Simulation summary

When F<sub>12</sub>SrTl<sub>2</sub>V<sub>3</sub> (C2/m, #12) is calculated with r2SCAN+U, the spin polarisation of current is 100 %.
When YSc2AuN (P4/mmm) is calculated with DFT-r2SCAN, the net spin moment (with spin-orbit coupling) is 0.77 μB per formula unit.
When RbBa3O2 (Cmcm) is calculated with DFT-r2SCAN, the width of the clear window above the lowest plasmon is 2.00 eV, the width of the hyperbolic range of photon energy is 0.00 eV, the chroma C* is 53, the lightness L* is 52, the redness a* is 22 and the yellowness b* is 49.
When ordered ZnSe<sub>0.125</sub>Te<sub>0.875</sub> (P3m1, #156) (-1% biaxial strain in the (10-10) plane) is calculated with DFT-PBEsol, the lowest optical phonon at the zone centre (negative if imaginary) is 20.18 cm⁻¹.
We ran r2SCAN+U+rVV10 on CuRe<sub>2</sub>O<sub>8</sub> (cupric perrhenate) (P-1, #2) and found that its mean Bader charge (Cu) is 1.40 e, its mean Bader charge (Re) is 2.96 e and its mean Bader charge (O) is -0.92 e.
We ran r2SCAN+rVV10 on Br<sub>8</sub>CaK<sub>3</sub>Tl<sub>3</sub> (R-3m, #166) and found that its energy above hull is 30 meV/atom, its cohesive energy is 3.21 eV/atom, its density is 4.19 g/cm³ and its formation energy with spin-orbit coupling is -1.578 eV/atom.
When EuSrTi2O6 (I-42m) (-0.75% biaxial strain in the (001) plane) is calculated with DFT-PBEsol, the strain normal to the (001) plane is 0.548 %.
When BaFeKO<sub>3</sub> (Cmce, #64) is calculated with r2SCAN+U and HSE06, the electronic permittivity is 3.38, the ionic permittivity is 11.1, the refractive index is 1.84, the birefringence is 0.044, the reflectance below the gap is 0.087 and the electronic polarisability is 11.3 Å³ per formula unit.
We ran DFT-PBEsol on Ga<sub>2</sub>SiTe (I-42d, #122) and found that its elastic constant C33 is 88.88 GPa, its elastic constant C44 is 39.49 GPa, its highest zone-centre vibration of the computed cell is 405.8 cm⁻¹, its Poisson's ratio (Hill average) is 0.266, its longitudinal speed of sound in a polycrystal is 4.561 km/s and its transverse speed of sound in a polycrystal is 2.575 km/s.
We ran DFT-r2SCAN on SrSnO<sub>3</sub> (strontium tin oxide) (R-3, #148) and found that its elastic constant (C15) is 16.4 GPa.
We ran PBE0 on AsGaIn<sub>4</sub>Sb<sub>4</sub> (Imm2, #44) (at 4.5 GPa) and found that its calculated band gap is 1.17 eV.
When ordered Cu<sub>3</sub>Ga<sub>0.5</sub>Al<sub>1.5</sub> (P2<sub>1</sub>/m, #11) is calculated with DFT-r2SCAN, the field gradient Vzz (Ga) is 1.56 ×10²¹ V/m², the field gradient's asymmetry (Ga) is 0.35, the quadrupole coupling size (Ga) is 6.43 MHz and the highest NQR line (Ga) is 3.28 MHz.